When a (601) slab of hafnium(IV) oxide (HfO2) in C2/m, #12 is calculated with DFT-r2SCAN, the surface energy γ is 1.23 J/m².

When Y3Au4Ge2Si2 in Immm, #71 is calculated with DFT-r2SCAN, the imaginary part of the interband dielectric function at 0.5 eV is 44, the imaginary part of the interband dielectric function at 0.75 eV is 19, the imaginary part of the interband dielectric function at 1 eV is 23, the imaginary part of the interband dielectric function at 1.25 eV is 18, the imaginary part of the interband dielectric function at 1.5 eV is 22 and the imaginary part of the interband dielectric function at 2 eV is 21.

We ran AM05 on Hf3Zr3FeBi2 in P-62m, #189 and found that its formation energy per atom is -0.37 eV atom⁻¹.

We ran DFT-r2SCAN on NiRuZnGa in Pmmm and found that its product of resistivity and electron mean free path along the least favourable axis is 17.6 ×10⁻¹⁶ Ω m².

When TiTa2Nb2B6 in Cmmm, #65 is calculated with DFT-r2SCAN, the mean Bader charge on titanium atoms is 1.54 e, the mean Bader charge on tantalum atoms is 1.12 e, the mean Bader charge on niobium atoms is 1.09 e and the mean Bader charge on boron atoms is -0.99 e.

When Ca2PtO4 in Pbam, #55 is calculated with r2SCAN + SOC (remark: The undoped crystal's own electrons and holes change the coefficient by 10 μV/K or more up to 10¹⁸ per cm³ at 900 K, and the second set's often at heavier doping and lower temperature too. Those values hang on the gap, and on giving electrons and holes the same relaxation time. r2SCAN usually makes a gap too narrow. HSE06 gives these bands a gap of 2.85 eV), the Seebeck tensor component S_aa at 900 K without doping is -518 μV/K, the Seebeck tensor component S_bb at 900 K without doping is 670 μV/K and the undoped c-axis Seebeck coefficient at 900 K is -484 μV/K.

We ran DFT-r2SCAN on Bi3NbO7 in C222_1, #20 and found that its calculated minimum vertical band gap in the presence of SOC is 2.28 eV.

We ran DFT-r2SCAN on Mg2Pd2Sn in P4/mbm, #127 and found that its Pd quadrupolar coupling magnitude is 40.9 MHz, its highest Pd NQR frequency is 12.3 MHz, its principal EFG component V_zz at the Sn site is 15.5 ×10²¹ V/m² and its asymmetry parameter of the electric field gradient at Sn is 0.00.

We ran DFT-HSE06 on GeSiS2Se2 in C2 and found that its mean atomic volume is 25.7 Å³ per atom.

When Zr2SnSb3 in P-4m2 is calculated with DFT-r2SCAN, the imaginary part of the interband dielectric function at 0.5 eV is 26, the imaginary part of the interband dielectric function at 0.75 eV is 22, the imaginary part of the interband dielectric function at 1 eV is 21, the imaginary part of the interband dielectric function at 1.25 eV is 15, the imaginary part of the interband dielectric function at 1.5 eV is 16 and the imaginary part of the interband dielectric function at 2 eV is 22.

When SrCo2O3 in Cmmm, #65 is calculated with BEEF-vdW (remark: doubtful), the net magnetic moment μ is 0.47 μB per atom.

We ran DFT-r2SCAN on hafnium(III) nitride (HfN) in P6_3/mmc, #194 and found that its density is 13.74 g/cm³, its cohesive energy of the solid is 7.49 eV atom⁻¹ and its D(E_F) is 0.099 per eV per atom. In the lab, HfN (Fm-3m) shows a density of 14 g/cm³ (theoretical density). In the lab, HfN (NaCl type, Fm-3m) shows a cohesive energy of 8.03 eV per atom.